crystal  space group  method  remark  highest-frequency Γ mode without LO–TO splitting [cm⁻¹]
monoclinic ordered Sn₀.₂₅Si₀.₇₅  P2/m, no. 10  PET-OMAD-S (machine-learned potential)  without LO-TO splitting  467